arsenopyrite-type FeAsTe; DFT (r2SCAN); vib. entropy (50 K): 4.8 J/(mol K); vib. entropy (100 K): 22.5 J/(mol K); vib. entropy (200 K): 58.5 J/(mol K); vib. entropy (298 K): 84.6 J/(mol K); vib. entropy (600 K): 134.4 J/(mol K); vib. entropy (1000 K): 172.2 J/(mol K)
tetragonal TiAg4 in I4/m; DFT (r2SCAN); ΔE_hull: 72 meV/atom; cohesive energy: 3.18 eV/atom; DOS at the Fermi level: 0.30 per eV per atom; unrenormalised electronic heat capacity coefficient: 3.55 mJ/(mol K²); volumetric mass density: 9.36 g cm⁻³
cubic YOF in F-43m; DFT (r2SCAN); isochoric molar heat capacity at 50 K: 6.6 J/(mol K); isochoric molar heat capacity at 100 K: 24.6 J/(mol K); isochoric molar heat capacity at 200 K: 50.4 J/(mol K); isochoric molar heat capacity at 298 K: 61.8 J/(mol K); isochoric molar heat capacity at 600 K: 71.1 J/(mol K); isochoric molar heat capacity at 1000 K: 73.5 J/(mol K)
SrMg5Sb4 in P-3m1; PET-OMAD-S (machine-learned potential); lowest optical phonon frequency at Γ (imaginary shown as negative): 45.91 cm⁻¹; directionally averaged linear coefficient of thermal expansion (CTE) at 300 K: 19.35 ppm/K; mean Gruneisen parameter ⟨γ⟩ (300 K): 1.652; heat capacity Cp at 300 K: 244.3 J/(mol K); absolute entropy at 298.15 K: 386.9 J/(mol K)